compound & symmetry & system & method & remark & computed electronic band gap [eV] & measured \\
\hline
orthorhombic ordered KTa0.5Nb0.5O3 & Imm2 & - & mBEEF & - & 2.55 & KTa0.5Nb0.5O3 (alloy): band gap = 3.6 eV \\
tetragonal Ba1 Pb1 Sr1 & P4/nmm & - & GW (G₀W₀@r2SCAN) & - & 0.56 & - \\
tetragonal Au2 Nb1 Zn3 & P4/mmm & - & HSE12s & - & 0.00 & - \\
Sr3Th3UN8 & R-3m & - & HSE06 & - & 2.34 & - \\
triclinic ordered Hf0.75Zr0.25O2 & P1 & - & GW (G₀W₀@r2SCAN) & - & 6.20 & - \\
Cs2Sc2Bi2S & I4/mmm & - & r2SCAN+rVV10 & - & 0.00 & - \\
monoclinic Hf1 O4 Zn2 & C2/m & biaxial ε_∥ = +0.5%, (010) plane & LDA & - & 2.72 & - \\
tetragonal As3 In4 Rb1 Te2 & P-4m2 & - & HSE06 & - & 0.73 & - \\
monoclinic Mn2 O12 Tb5 & C2/m & - & HSE06 & 4f levels left out & 0.19 & - \\
orthorhombic Ag1 Br2 Cl2 Tl2 & Pmm2 & - & HSE06 & - & 0.91 & - \\
monoclinic Bi2 In1 Ni1 O6 & Pc & - & HSE06 & - & 1.04 & - \\
Ba6Ga3O & P21 & - & HSE06 & - & 0.00 & - \\